Calculated properties

Heusler LiPd2Ge (Fm-3m), -3% uniaxial strain along [001] by DFT (PBEsol) -> volume per atom 13 Å3/atom